Within DFT-r2SCAN, TiMnRh$_2$ [Fm$\bar{3}$m] is found to have a log-log slope of magnetic moment versus volume of 0.29 and a modulus of hydrostatic compression of 197 GPa.
TiNiCuAl [F$\bar{4}$3m] (-1% equibiaxial strain in (001)) was studied in optB86b-vdW, where its volume equals 12.9 Å³ per atom.
Within DFT-r2SCAN, Pd8In2Ga [Immm] is found to have a per-atom electron population of the occupied Ga(4s) states of 1.2, a centroid of the occupied Ga 4s PDOS (E$_F$ = 0) of -6.91 eV, a per-atom electron population of the occupied Ga(4p) states of 2.0 and a centroid of the occupied Ga 4p PDOS (E$_F$ = 0) of -3.61 eV.
Within r2SCAN+U+rVV10, CsK$_2$MnCl$_6$ [P2$_1$/c] is found to have a calculated minimum direct energy gap of 0.80 eV.